Calculations on the crystalline ScTaN2–amorphous alumina interface, with 7 interfacial O atoms per nm² with r2SCAN (remark: a learned potential made the glass) yield a work function of the parted electrode of 4.317 eV.
Calculations on the Cr3Hf–amorphous zirconia interface with r2SCAN (remark: a learned potential made the glass) yield a work function of the parted electrode of 3.663 eV and a unrelaxed work of separation of 3.603 J/m².
Calculations on the trititanium aluminide–amorphous alumina interface with r2SCAN (remark: a learned potential made the glass) yield a work function of the parted electrode of 3.589 eV and a unrelaxed work of separation of 2.942 J/m².
Calculations on crystalline MoZrN2 on amorphous Al2O3 with 4.5 O/nm² between them with r2SCAN (remark: a learned potential made the glass) yield a work function of the parted electrode of 5.134 eV.